First-principles data

1. Al (100)/Te₂SO₇ (010): r2SCAN+rVV10 shortest nearest-neighbor distance across the interface 1.80 Å, interface dipole Δ -2.25 eV
2. AlTi₄N₃ (0001)/ZnTe (100): r2SCAN+rVV10 shortest nearest-neighbor distance across the interface 2.60 Å, interface dipole Δ 1.07 eV
3. Pm-3m TiRu(110) on R-3c LaAlO3(11-20): r2SCAN+rVV10 shortest nearest-neighbor distance across the interface 1.89 Å, interface dipole Δ 1.10 eV
4. SrMg (110)/Y₂O₃ (110): r2SCAN+rVV10 shortest nearest-neighbor distance across the interface 1.99 Å, interface dipole Δ 1.62 eV
5. TmMg (110)/La₂TiO₅ (010), coincidence cell 2: r2SCAN+rVV10 shortest nearest-neighbor distance across the interface 2.12 Å, interface dipole Δ 2.10 eV
6. Fm-3m TiN(100) on F-43m YNiSb(100): r2SCAN+rVV10 shortest nearest-neighbor distance across the interface 1.86 Å, interface dipole Δ -0.782 eV
7. Hf₃Ge₂ (100)/PrOI (001): r2SCAN+rVV10 shortest nearest-neighbor distance across the interface 2.88 Å, interface dipole Δ 0.31 eV
8. TiSi (001)/CaMg₂Bi₂ (0001): r2SCAN+rVV10 shortest nearest-neighbor distance across the interface 2.63 Å, interface dipole Δ 0.648 eV